Calculations on V₁₀InGa (No. 12) (ε_biax = +1% in the (100) plane) with DFT (r2SCAN) yield a lowest optical phonon at the zone centre (negative if imaginary) of 71.92 cm⁻¹.
With PBEsol0, we obtain for ZnO (No. 216) (uniaxial strain ε = +2.4% along [001]) a lowest optical phonon at the zone centre (negative if imaginary) of 398.5 cm⁻¹.
With DFT (r2SCAN), we obtain for Zn3WN4 (I-42m) a lowest optical phonon at the zone centre (negative if imaginary) of 146.2 cm⁻¹, a mean lattice thermal conductivity at 300 K of 41.78 W/(m K), a lattice thermal conductivity across the c axis at 300 K of 41.33 W/(m K) and a mean lattice thermal conductivity at 300 K with a single isotope of each element of 47.29 W/(m K).
With SevenNet-0 (machine-learned potential), we obtain for Nb₂VCu (No. 40) a lowest optical phonon at the zone centre (negative if imaginary) of 105.4 cm⁻¹.
With DFT (PBEsol), we obtain for W₈SiGe₃ (No. 89) a lowest optical phonon at the zone centre (negative if imaginary) of 83.92 cm⁻¹.
Calculations on SrCa₅P₃At₃ (No. 8) (at a pressure of 4.5 GPa) with DFT (r2SCAN) yield a lowest optical phonon at the zone centre (negative if imaginary) of 62.54 cm⁻¹, a mean electronic relative permittivity of 6.051 and a long-wavelength refractive index (mean over directions) of 2.460.
Calculations on double perovskite Ba₂ScTaO₆ (No. 225) with PET-OMat-S (machine-learned potential) yield a lowest optical phonon at the zone centre (negative if imaginary) of 111.2 cm⁻¹.
Calculations on Ga2SeS (R3m) (+2% biaxial strain in the (0001) plane, other dimensions held) with rev-vdW-DF2 yield a lowest optical phonon at the zone centre (negative if imaginary) of 60.98 cm⁻¹.